Computed values

Calculations on Li4PmTm3Se8 [R-3m] with r²SCAN yield a density of states effective mass for electrons of 0.94 m0, a conduction band effective density of states Nc at 300 K of 2.3e+19 cm^-3, an energy separation between the two lowest conduction bands of 0.00 eV, a hole effective mass of 0.78 m0, a mh* (DOS) of 2.2 m0 and a 300 K effective density of valence-band states NV of 8.2e+19 cm^-3. Calculations on SrAg5Bi3 [P4/nmm] with r²SCAN yield a density of 9.28 g/cm^3, an energy above the lowest-energy combination of other phases of 98 meV/atom, an atomization energy per atom of 2.70 eV per atom and a total density of states (TDOS) at EF of 0.20 per eV per atom. With r2SCAN+U, we obtain for spinel ZnFeCrO4 [Imma] an E_above_hull of 0.0 meV/atom and a density of 5.34 g/cm^3. With r2SCAN with HSE06 band edges, we obtain for the V_Ca defect in Ca2HfZrO6 [P21/c] (at the allowed chemical potentials that minimize its formation energy) (remark: further charges may be stable) a defect formation energy of the +2 charge state for EF at the valence band edge of 1.60 eV, a defect formation energy of the +1 charge state for EF at the valence band edge of 2.88 eV, a defect formation energy of the 0 charge state for EF at the valence band edge of 4.13 eV, a defect formation energy of the -1 charge state for EF at the valence band edge of 5.00 eV and a defect formation energy of the -2 charge state for EF at the valence band edge of 6.30 eV. With r2SCAN+U, we obtain for Cs3K2VF9 [C2/m] an energy offset ΔE to the next same-spin valence band of 0.59 eV and an energy separation between the spin-up and spin-down valence-band maxima of 0.63 eV. Calculations on Ni7GaSb2As2 [I4/mmm] with r²SCAN yield a Fermi-level DOS projected onto As 4p orbitals (per eV per As atom) of 0.29. Calculations on LaCu3Zn2 [P6/mmm] with r²SCAN yield an electric field gradient Vzz at La of 3.77 ×10²¹ V/m², an electric field gradient asymmetry η at the lanthanum nucleus of 0.00, a La NQCC (absolute value) of 18.8 MHz, a highest ν_NQR(La) of 4.02 MHz, an electric field gradient Vzz at Cu of 2.08 ×10²¹ V/m² and an electric field gradient asymmetry η at the copper nucleus of 0.40. With r²SCAN, we obtain for MoCoZn [I4mm] an electric field gradient Vzz at Mo of 4.48 ×10²¹ V/m², an electric field gradient asymmetry η at the molybdenum nucleus of 0.02, a Mo NQCC (absolute value) of 2.38 MHz, a highest ν_NQR(Mo) of 0.714 MHz, an electric field gradient Vzz at Co of 1.30 ×10²¹ V/m² and an electric field gradient asymmetry η at the cobalt nucleus of 0.43. With r²SCAN, we obtain for HfNb2Ge [Cmcm] a C11 of 205 GPa, a C12 of 87.2 GPa, a C13 of 166 GPa, a C22 of 315 GPa, a C23 of 106 GPa and a C33 of 221 GPa. With r²SCAN, we obtain for Co2Si2Ge [P-3m1] a computed band-gap energy of 0.0 eV. With r2SCAN with HSE06's shift, we obtain for melt-quenched amorphous Ge18Ga16Te66 (remark: a learned potential made the glass; this method failed a lab check: Tauc gap, between like materials) a computed optical band gap Eg from the Tauc plot of 0.589 eV. With PBEsol, we obtain for CaSc4B4ON2 [P-3m1] a bulk modulus B of 175 GPa.